First-principles data

[r2SCAN+rVV10] monoclinic NbNi2TeSe2 in P2_1/m: volume = 21 Å³ per atom
[DFT-r2SCAN] NdMgNi4 in F-43m: volume = 14 Å³ per atom